Computed values

Within DFT-LDA, monoclinic zinc hexathiohypodiphosphate (Zn$_2$P$_2$S$_6$) in C2/m is found to have a cell volume V of 373.4 Å³ and a number of formula units Z of 2. Within GGA-PBE, SrIr2 in Fd-3m is found to have a cell volume of 464.6 Å³, a number of atoms in the cell of 24 and a volume per atom of 19.36 Å³. Within rVV10, tetragonal SbPSe in P4/nmm is found to have a unit cell volume of 143.5 Å³ and a number of atoms in the cell of 6. Within HSE, tetragonal AgHgPS$_4$ in I$\bar{4}$ is found to have a conventional cell volume of 347.8 Å³ and a number of atoms in the cell of 14. Within r2SCAN+rVV10, B-beta cesium tin triiodide is found to have a volume of the conventional unit cell (10 atoms) of 459.0 Å³. MnIr7 in Fm-3m was studied in r²SCAN (remark: not the ground state), where its cell volume V (32 atoms) equals 451.3 Å³ and its volume per atom equals 14.10 Å³. monoclinic Hf$_5$Te$_8$ in C2/m was studied in r2SCAN+rVV10, where its volume of the unit cell equals 735.3 Å³ and its number of atoms in the cell equals 26. Within MACE-MPA-0 (machine-learned potential), Zr3N in P6322 is found to have a cell volume V of 145.9 Å³ and a number of formula units Z of 2. Within DFT-LDA, rhombohedral TlGaSeTe in R3m is found to have a unit cell volume (hexagonal axes, Z = 3) of 351.2 Å³. Cs2AgNbSe4 in Fddd was studied in GGA-PBE, where its unit cell volume equals 2398 Å³ and its number of atoms in the cell equals 64. LaVF7 in P-1 was studied in r2SCAN+U+rVV10, where its volume of the unit cell equals 244.1 Å³ and its number of formula units Z equals 2. monoclinic AsTe$_2$ in C2 was studied in r2SCAN+D4, where its unit cell volume equals 392.8 Å³ and its number of atoms in the cell equals 12. Within optB88-vdW, Li2CaMgBrCl5 in P1 is found to have a volume of the conventional unit cell of 224.5 Å³, a number of atoms in the cell of 10 and a volume per atom of 22.45 Å³. Within r²SCAN, orthorhombic La$_2$TiO$_5$ is found to have a volume of the conventional unit cell of 495.7 Å³ and a number of formula units Z of 4. orthorhombic Al$_5$P$_3$Se$_3$ in Pmm2 was studied in MACE-MPA-0 (machine-learned potential), where its unit cell volume (Z = 1) equals 251.2 Å³ and its volume per atom equals 22.83 Å³. Within r2SCAN+D4, NO3Br in P21 is found to have a unit cell volume of 165.1 Å³, a number of atoms in the cell of 10 and a volume per atom of 16.51 Å³. Within BEEF-vdW, orthorhombic Ca$_3$C$_3$S in Aem2 is found to have a conventional cell volume of 488.0 Å³ and a number of atoms in the cell of 28. Sn3SiGe2 in Imm2 was studied in GGA-PBE, where its cell volume equals 353.0 Å³ and its number of atoms in the cell equals 12. monoclinic Ag$_{11}$Cr$_6$O$_{24}$ in C2/m was studied in r2SCAN+U, where its unit-cell volume (Z = 2) equals 1074 Å³. LaHBrI in R3m was studied in rVV10, where its conventional cell volume (hexagonal axes) equals 335.3 Å³ and its number of atoms in the cell equals 12. monoclinic Ag$_3$Co$_3$SeS$_5$ in Cm was studied in r²SCAN, where its unit cell volume (Z = 2) equals 423.0 Å³ and its volume per atom equals 17.62 Å³. trigonal InGaAs$_2$ in P3m1 was studied in GGA-PBEsol, where its cell volume V equals 102.1 Å³ and its number of atoms in the cell equals 4. Within r²SCAN, Cs4Rb2Ti2O7 in P21/c is found to have a cell volume V (Z = 2) of 694.2 Å³ and a volume per atom of 23.14 Å³. Within HSE, LiNb2O5 in P1 is found to have a unit cell volume (16 atoms) of 183.2 Å³. monoclinic Tl$_4$HClBr$_2$ in P2/m was studied in PET-OMAD-S (machine-learned potential), where its unit cell volume equals 239.0 Å³ and its number of formula units Z equals 1. Ti3Bi2Sb in Cmcm was studied in r²SCAN, where its cell volume V (Z = 4) equals 517.4 Å³. hexagonal Ti$_2$TaCu$_6$ in P6/mmm was studied in PET-MAD-S 1.6 (machine-learned potential), where its unit cell volume (Z = 1) equals 119.5 Å³. Within MACE-MPA-0+D3(BJ) (machine-learned potential), tetragonal CdSnO$_2$ in P4mm is found to have a unit cell volume of 64.23 Å³ and a number of formula units Z of 1. Within HSE, monoclinic Cd$_4$MgS$_3$TeSe in Cm is found to have a unit-cell volume of 550.0 Å³, a number of formula units Z of 2 and a volume per atom of 27.50 Å³. orthorhombic Ni$_2$GeSi in Pmc2$_1$ was studied in PET-OMat-S (machine-learned potential), where its unit cell volume equals 103.1 Å³ and its number of atoms in the cell equals 8. orthorhombic Y$_2$In$_5$Sn in Pbam was studied in r²SCAN, where its cell volume V (16 atoms) equals 397.4 Å³ and its volume per atom equals 24.84 Å³. Within rev-vdW-DF2, SiSbS3 in R-3 is found to have a conventional cell volume (hexagonal axes, Z = 6) of 697.9 Å³.